Computed values

According to MACE-MPA-0 (machine-learned potential), tetragonal GaCu4Y5 (space group P4/mmm, tetragonal) has a conventional cell volume of 216.7 Å³ and a number of atoms in the cell of 10.
At the revTPSS level, orthorhombic CdYCsSe3 (space group Cmcm, orthorhombic) shows a conventional cell volume (Z = 4) of 763.7 Å³.
According to GGA-PBE, SiC (space group P3m1) has a conventional cell volume of 65.47 Å³, a number of atoms in the cell of 6 and a volume per atom of 10.91 Å³.
According to r2SCAN+SOC, SrNb2Au2 (space group I4/mmm) has a conventional cell volume of 220.0 Å³, a number of atoms in the cell of 10 and a volume per atom of 22.00 Å³.
At the r2SCAN+SOC level, gamma-Ge3N4 (space group Fd-3m) shows a conventional cell volume of 554.4 Å³, a number of formula units Z of 8 and a volume per atom of 9.901 Å³.
At the r²SCAN level, SrPt5 (space group P6/mmm) shows a conventional cell volume (Z = 1) of 112.1 Å³.
According to GGA-PBEsol, Mg4CdHgSe6 (space group P1) has a conventional cell volume (Z = 1) of 322.9 Å³.
At the r²SCAN level, rhombohedral Pd2Ni7La3 (space group R-3m, rhombohedral) shows a conventional cell volume (hexagonal axes, Z = 3) of 573.5 Å³.